MgSeO3 [Pnma], F on O's site, site 8d at 0.18 0.08 0.36 | r²SCAN with HSE06 band edges | ZPL (e⁻ capture at q = +1) 3.20 eV | relaxation energy for electron capture in charge state +1 1.87 eV | average vibrational quantum for electron capture by a centre of charge +1 35 meV | lower bound on the HR factor for electron capture at charge +1 54.0 | classical nonradiative multiphonon (NMP) barrier for electron capture in charge state +1 0.23 eV | emission peak energy for radiative electron capture in charge state +1 1.33 eV